Computed values

PET-MAD-S 1.6 (machine-learned potential) predicts that matlockite-type CaFI (P4/nmm) has a unit cell volume (6 atoms) of 144.9 Å³.
DFT-PBEsol predicts that Cs₂TeCl₄I₂ (No. 139) has a unit cell volume of 646.3 Å³, a number of formula units Z of 2 and a volume per atom of 35.90 Å³.
r2SCAN+rVV10 predicts that MnNi₂Se₄ (No. 12) has a unit cell volume (Z = 2) of 249.9 Å³.
PET-OMAD-S (machine-learned potential) predicts that lead(II) sulfide (No. 194) has a unit cell volume of 104.3 Å³ and a number of atoms in the cell of 4.
DFT-PBE predicts that fluorite-type copper dialuminide has a unit cell volume (12 atoms) of 194.2 Å³ and a volume per atom of 16.18 Å³.
DFT-r2SCAN gives Zr₆ON₂ (No. 136) a unit cell volume (Z = 2) of 289.4 Å³.
DFT-r2SCAN gives InGa3N2As2 (Cm) a unit cell volume of 286.3 Å³ and a number of atoms in the cell of 16.
BLYP gives Rh₈HfCd₃ (No. 156) a unit cell volume of 207.7 Å³, a number of formula units Z of 1 and a volume per atom of 17.31 Å³.
r2SCAN+rVV10 predicts that Rb2Mg3I8 (C2/m) has a unit cell volume (26 atoms) of 1069 Å³.
r2SCAN+D3(BJ) gives Ti2WMoC4 (C2/m) a unit cell volume of 161.1 Å³ and a number of atoms in the cell of 16.
DFT-r2SCAN predicts that In₃Ti₄B₂ (No. 47) has a unit cell volume (Z = 2) of 283.9 Å³ and a volume per atom of 15.77 Å³.
DFT-PBEsol predicts that AlNi₄As₃ (No. 187) has a unit cell volume of 110.1 Å³ and a number of atoms in the cell of 8.
HISS gives BaBO3 (P1) a unit cell volume of 157.2 Å³ and a number of atoms in the cell of 10.
DFT-r2SCAN predicts that SrCsHF₂ (No. 123) has a unit cell volume (5 atoms) of 109.5 Å³.
DFT (LDA) gives Ti₃TaSi₄ (No. 47) a unit cell volume (8 atoms) of 113.3 Å³.
DFT-r2SCAN predicts that HfZr3Ti4Ge4 (Amm2) has a unit cell volume of 431.5 Å³ and a number of formula units Z of 2.